Crystal	Space group	Theory	Remark	Total magnetic moment [μB/formula unit]
K₂NaUBr₆	Fm3̄m	DFT-PBEsol	another spin order may be lower	3.00
TaFe4Al3	P4/mmm	DFT-PBEsol	other calculations of this phase find no net moment	1.30
Y₃FeGa₃Ge₂	P6̄2m	DFT (r2SCAN)	-	0.00
B19 TiAu	Pmma	DFT (r2SCAN)	other calculations of this phase find no net moment	1.01
LaGeO₂(PO₄)	P4̄2₁m	r2SCAN+rVV10	-	0.00
LiNiSn₂O₆	C2/c	PBE+U	another spin order may be lower	1.0
PdCu₂Bi	Fm3̄m	r2SCAN+rVV10	-	0.00
CuMoO4-III	P-1	BLYP	not the ground state	1.01
Co2RhSn	F-43m	DFT (r2SCAN)	-	3.50
MnPC	Pmm2	revTPSS	another spin order may be lower	3.02
Rb₄PdBr₂	P4/mmm	r2SCAN+rVV10	-	0.55
Al₄AsP₃	P2/m	DFT (r2SCAN)	-	0.00
V3CoAg3O8	P-1	PBE+U	another spin order may be lower	1.01
CdTc₂Te₃	I4̄m2	r2SCAN+rVV10	-	0.00
La₅Co₃Al₂	I2₁3	DFT-PBE	-	0.00
SrMoO₃	P1̄	r2SCAN+U	-	0.00